First-principles data

K4BiPu3S8 [R-3m, no. 166] / r2SCAN+rVV10 / unit cell volume (hexagonal axes, Z = 3) 1286 Å³ / volume per atom 26.79 Å³
Rb2AgAuS2 [P-6m2, no. 187] / mBEEF / unit cell volume (6 atoms) 165.9 Å³
Gd2UO6 [Immm, no. 71] / DFT-r2SCAN / unit cell volume 231.8 Å³ / number of atoms in the cell 18
Hf6NiGa2 [P-62m] / DFT-HSE06 / unit cell volume 174.8 Å³ / number of atoms in the cell 9
SrMgAl4 [P6/mmm, no. 191] / PET-OMat-S (machine-learned potential) / unit cell volume (6 atoms) 136.5 Å³
chalcopyrite CuInSe2 / r2SCAN+SOC / unit cell volume (16 atoms) 393.0 Å³
Ba2SrTi3O9 [Cmmm, no. 65] / MACE-MPA-0 (machine-learned potential) / unit cell volume (30 atoms) 384.7 Å³
Cs2HfVBr6 [P-3m1] / RPBE (remark: doubtful) / unit cell volume 353.6 Å³ / number of atoms in the cell 10 / volume per atom 35.36 Å³